Task: estimate the DFT-PBEsol result for GaAlNAs (space group #156).
Answer: cell volume 65.90 Å³ and number of formula units Z 1

Q: What does DFT (LDA) give for PtS2 (platinum disulfide) (space group #164)?
A: The cell volume is 49.63 Å³ and the number of formula units Z is 1.

Q: What does PW91 give for LuIn3 (space group #221)?
A: The cell volume is 98.17 Å³ and the number of formula units Z is 1.

Q: What does r2SCAN+rVV10 give for CuMgGe3N5 (space group #14)?
A: The cell volume (Z = 4) is 476.8 Å³ and the volume per atom is 11.92 Å³.

Q: What does DFT-PBEsol give for ordered Ge0.375Si0.625 (space group #8)?
A: The cell volume (16 atoms) is 335.2 Å³ and the volume per atom is 20.95 Å³.

Task: estimate the MS1 result for Ga3AlN2P2 (space group #35).
Answer: cell volume 247.4 Å³, number of formula units Z 2 and volume per atom 15.46 Å³

Q: What does r2SCAN+D4 give for BiCuS2 (space group C2/m)?
A: The cell volume is 349.3 Å³ and the number of formula units Z is 4.

Q: What does mBEEF give for Ti6CoSe2 (space group #189)?
A: The cell volume (9 atoms) is 137.2 Å³.

Task: estimate the PET-OMat-S (machine-learned potential) result for RuIrCu2Al2 (space group #42).
Answer: cell volume (Z = 4) 333.2 Å³

Task: estimate the DFT-r2SCAN result for Ba2Pd3P3 (space group #71).
Answer: cell volume 665.0 Å³ and number of atoms in the cell 32

Task: estimate the DFT-r2SCAN result for Ca2MgRh5Si2 (space group #127).
Answer: cell volume 326.2 Å³ and number of formula units Z 2

Task: estimate the DFT-r2SCAN result for BaCu2Ga3 (space group #63).
Answer: cell volume (24 atoms) 447.6 Å³ and volume per atom 18.65 Å³

Q: What does DFT-r2SCAN give for W3CrB3 (space group #63)?
A: The cell volume (Z = 4) is 293.4 Å³.

Q: What does SevenNet-l3i5 (machine-learned potential) give for SrCaGe (space group #129)?
A: The cell volume is 193.4 Å³ and the number of formula units Z is 2.

Task: estimate the DFT-PBEsol result for GaAl5N5As (space group #146).
Answer: cell volume (hexagonal axes) 439.0 Å³ and number of atoms in the cell 36

Q: What does DFT-r2SCAN give for HfVPt6 (space group #123)?
A: The cell volume (8 atoms) is 124.0 Å³ and the volume per atom is 15.50 Å³.

Q: What does DFT-HSE06 give for BiNbO4 (space group Cmc21)?
A: The cell volume is 333.7 Å³ and the number of atoms in the cell is 24.

Q: What does SevenNet-0 (machine-learned potential) give for TiO2 (titanium dioxide) (space group #154)?
A: The cell volume is 181.2 Å³, the number of formula units Z is 3 and the volume per atom is 20.14 Å³.

Q: What does DFT-PBEsol give for NbTi3Si8 (space group #25)?
A: The cell volume (Z = 1) is 168.8 Å³ and the volume per atom is 14.07 Å³.

Task: estimate the SevenNet-0 (machine-learned potential) result for WMoN2 (space group P3m1).
Answer: cell volume 47.98 Å³ and number of formula units Z 1

Q: What does PET-OMat-S (machine-learned potential) give for ZnNi5 (space group R32)?
A: The cell volume (hexagonal axes, 18 atoms) is 200.9 Å³.

Q: What does DFT (LDA) give for beta-beryllium oxide?
A: The cell volume is 56.37 Å³ and the number of formula units Z is 4.

Task: estimate the PET-OMAD-S (machine-learned potential) result for Lu2AuCuGe2 (space group #156).
Answer: cell volume (6 atoms) 110.9 Å³

Task: estimate the PET-MAD-S 1.6 (machine-learned potential) result for Ga5InN6 (space group #8).
Answer: cell volume (24 atoms) 288.4 Å³

Q: What does DFT-PBEsol give for Hf3TiO8 (space group #71)?
A: The cell volume is 284.1 Å³ and the number of formula units Z is 2.

Q: What does r2SCAN+rVV10 give for In3Sb2Te3 (space group #166)?
A: The cell volume (hexagonal axes, Z = 3) is 701.5 Å³.

Q: What does BEEF-vdW give for SmCu4Al8 (space group #139)?
A: The cell volume is 405.9 Å³ and the number of formula units Z is 2.

Task: estimate the r2SCAN+rVV10 result for Cs2SiTeSeS (space group C2/m).
Answer: cell volume (24 atoms) 901.7 Å³

Q: What does SCAN give for TaTiN2 (space group #44)?
A: The cell volume is 81.61 Å³ and the number of formula units Z is 2.

Task: estimate the r2SCAN+U result for Sr7CaMn4Fe4O24 (space group #160).
Answer: cell volume (hexagonal axes) 1344 Å³, number of formula units Z 3 and volume per atom 11.20 Å³

Q: What does vdW-DF-C09 give for RbKPdC2 (space group #156)?
A: The cell volume is 121.1 Å³ and the number of atoms in the cell is 5.

Task: estimate the PET-MAD-S 1.6 (machine-learned potential) result for AgRa2ReS2O4 (space group #139).
Answer: cell volume 403.9 Å³, number of atoms in the cell 20 and volume per atom 20.20 Å³